Simulation summary

Within DFT (PBEsol), Ag2SnSiTe4 [P1] is found to have a D_calc of 6.069 g/cc, a ⟨d_NN⟩ of 2.626 angstrom, a cell length a of 6.867 angstrom, a b lattice parameter of 7.032 angstrom and a c-axis lattice parameter of 9.907 angstrom.

A sheet of Mo2SeTe3 [C2/m] (2 layers) was studied in rMS-RPBEl, where its valence band maximum below the vacuum level equals 4.99 eV.